Simulation summary

HSE06+SOC run on tetragonal scheelite BiO4V, electrons as charge carriers finished: thermopower at 300 K for a doping level of 1e+18 cm⁻³ = -682 μV/K, thermopower at 300 K for a doping level of 1e+19 cm⁻³ = -484 μV/K, thermopower at 300 K for a doping level of 1e+20 cm⁻³ = -288 μV/K, thermopower at 300 K for a doping level of 1e+21 cm⁻³ = -106 μV/K
HSE06+SOC run on As4IKO6 in P6/mmm, valence-band holes finished: thermopower at 300 K for a doping level of 1e+18 cm⁻³ = 601 μV/K, thermopower at 300 K for a doping level of 1e+19 cm⁻³ = 404 μV/K, thermopower at 300 K for a doping level of 1e+20 cm⁻³ = 214 μV/K, thermopower at 300 K for a doping level of 1e+21 cm⁻³ = 60 μV/K
HSE06+SOC run on monoclinic InO4V in C2/m, valence-band holes finished: thermopower at 300 K for a doping level of 1e+18 cm⁻³ = 657 μV/K, thermopower at 300 K for a doping level of 1e+19 cm⁻³ = 459 μV/K, thermopower at 300 K for a doping level of 1e+20 cm⁻³ = 263 μV/K, thermopower at 300 K for a doping level of 1e+21 cm⁻³ = 92 μV/K
HSE06+SOC run on BiLiO2 in Ibam, electrons as charge carriers finished: thermopower at 300 K for a doping level of 1e+18 cm⁻³ = -560 μV/K, thermopower at 300 K for a doping level of 1e+19 cm⁻³ = -362 μV/K, thermopower at 300 K for a doping level of 1e+20 cm⁻³ = -165 μV/K, thermopower at 300 K for a doping level of 1e+21 cm⁻³ = -37 μV/K